Q: What does r2SCAN give for Ag3In (C2/m)?
A: The minimum Ag–Ag interatomic distance is 2.92 Å and the NN Ag–In separation is 2.94 Å.

Q: What does r2SCAN give for the Zn 2p core level of ZnSnSb2 (I-42d) (reference: zinc, in space group 194)?
A: The core-level binding energy referenced to the VBM is 1021.79 eV, the core-level shift (CLS) is -0.01 eV, the initial-state contribution to the core-level shift is -0.46 eV and the relaxation contribution to the binding energy shift is 0.45 eV.

Task: estimate the r2SCAN result for La₂CoSi (Amm2).
Answer: average cobalt spin moment with its induced spin polarisation included 0.73 μB

Q: What does r2SCAN give for ScZr3N (Pm-3m) (remark: metallic, and in good metals electrons carry most of the heat)?
A: The K/G is 2.00, the vl is 6.06 km s⁻¹, the transverse acoustic velocity is 3.32 km s⁻¹, the average elastic wave velocity vm is 3.70 km s⁻¹, the Debye temp. is 413 K and the minimum lattice thermal conductivity κ_min is 0.99 W m⁻¹ K⁻¹.